DFT results

At the SCAN+rVV10 level, hexagonal Ca3BAsO3 (P6_3/mmc, hexagonal) shows a unit cell volume (Z = 2) of 268.3 Å³.